DFT results

B$_2$MoO$_6$Sc in R$\bar{3}$; DFT (r2SCAN); largest atomic magnetic moment: 1.77 μ_B; saturation magnetization: 0.00 T; energy advantage of parallel spin alignment over the best alternative arrangement: -10 meV per magnetic atom